Sc₂AlInSi₄O₁₄ [C2, No. 5] was studied in r2SCAN, where its unit cell volume equals 490.2 Å³, its number of atoms in the cell equals 44 and its volume per atom equals 11.14 Å³.

CrTiHfN₃ [P3m1, No. 156] was studied in SevenNet-l3i5 (machine-learned potential), where its cell volume V (Z = 1) equals 60.09 Å³.

La₁₂Co₆In [Im3̄, No. 204] was studied in PBE, where its conventional cell volume (Z = 2) equals 1052 Å³.

Within PET-MAD-S 1.6 (machine-learned potential), TaNb₃As₃P [P1, No. 1] is found to have a unit cell volume of 136.9 Å³ and a number of formula units Z of 1.